According to r²SCAN, Cu₃K₃P₂ in R3̄m has a shear modulus of elasticity of 14 GPa and a Young's modulus (Y) of 36 GPa.
At the r²SCAN level, RuTa₃ in P4/mmm shows a shear modulus of elasticity of 103 GPa, a Young's modulus (Y) of 271 GPa, a Poisson ratio (ν) of 0.31, a mass density of 15.9 g/cm3, a modulus of hydrostatic compression of 240 GPa and an AU of 0.07.
According to r²SCAN, AlLa₂Br₃ in P3̄m1 has a shear modulus of elasticity of 9 GPa and a Young's modulus (Y) of 23 GPa.
According to r²SCAN, Rh₂Ni₂TiHf₂As₄ in Pm has a shear modulus of elasticity of 66.9 GPa, a Young's modulus (Y) of 175 GPa, a Poisson ratio (ν) of 0.31, a mass density of 9.66 g/cm3, a modulus of hydrostatic compression of 155 GPa and an AU of 0.13.
At the r²SCAN level, ZrGe₂O₆ in P3̄1m shows a shear modulus of elasticity of 126 GPa and a Young's modulus (Y) of 321 GPa.
According to r²SCAN, ordered ZrSn₀.₅Ge₁.₅ in Pmma has a shear modulus of elasticity of 68 GPa and a Young's modulus (Y) of 169 GPa.
At the r²SCAN level, La4Mg in I4/m shows a shear modulus of elasticity of 15.5 GPa, a Young's modulus (Y) of 39.3 GPa, a Poisson ratio (ν) of 0.27, a mass density of 5.64 g/cm3, a modulus of hydrostatic compression of 28.5 GPa and an AU of 0.83.
According to r²SCAN, LiTlF4 in I41/a has a shear modulus of elasticity of 24.6 GPa, a Young's modulus (Y) of 67.5 GPa, a Poisson ratio (ν) of 0.37, a mass density of 6.76 g/cm3, a modulus of hydrostatic compression of 86.3 GPa and an AU of 1.4.
At the r²SCAN level, W₃V₂O₁₂ in Pbcn shows a shear modulus of elasticity of 31 GPa and a Young's modulus (Y) of 75 GPa.
At the r²SCAN level, Ti₂In₂O₇ in C2/m shows a shear modulus of elasticity of 45.8 GPa, a Young's modulus (Y) of 124 GPa, a Poisson ratio (ν) of 0.35, a mass density of 4.82 g/cm3, a modulus of hydrostatic compression of 138 GPa and an AU of 0.59.
At the r²SCAN level, KZr2O2N in P63/mmc shows a shear modulus of elasticity of 74 GPa and a Young's modulus (Y) of 189 GPa.
According to r²SCAN, Pd₄La₃Ca in Im3̄m has a shear modulus of elasticity of 20.4 GPa, a Young's modulus (Y) of 55.8 GPa, a Poisson ratio (ν) of 0.37, a mass density of 7.67 g/cm3, a modulus of hydrostatic compression of 71.7 GPa and an AU of 0.37.
According to r²SCAN, Al₆Ag₆Sr in Immm has a shear modulus of elasticity of 38.2 GPa, a Young's modulus (Y) of 99.6 GPa, a Poisson ratio (ν) of 0.31, a mass density of 6.37 g/cm3, a modulus of hydrostatic compression of 85.3 GPa and an AU of 0.28.
Experimentally, FeS2 (Pa-3) has a shear modulus of 125.7 GPa (pyrite, single crystal, 298 K), a Young's modulus of 286.8 GPa (pyrite, 298 K, average value), a Poisson's ratio of 0.15 (pyrite, isotropic polycrystalline average), a density of 5 g/cm³ (pyrite, specific gravity) and a bulk modulus of 143 GPa (pyrite, from measured single-crystal elastic constants). At the r²SCAN level, pyrite FeS2 in Pa-3 shows a shear modulus of elasticity of 145 GPa, a Young's modulus (Y) of 332 GPa, a Poisson ratio (ν) of 0.14, a mass density of 5.05 g/cm3, a modulus of hydrostatic compression of 155 GPa and an AU of 0.24.
At the r²SCAN level, Zn₂Ir₃Ti in Cmmm shows a shear modulus of elasticity of 109 GPa, a Young's modulus (Y) of 285 GPa, a Poisson ratio (ν) of 0.30, a mass density of 15.1 g/cm3, a modulus of hydrostatic compression of 241 GPa and an AU of 0.36.
At the r²SCAN level, TiTaMn4 in F-43m shows a shear modulus of elasticity of 94.6 GPa, a Young's modulus (Y) of 229 GPa, a Poisson ratio (ν) of 0.21, a mass density of 9.14 g/cm3, a modulus of hydrostatic compression of 130 GPa and an AU of 0.00.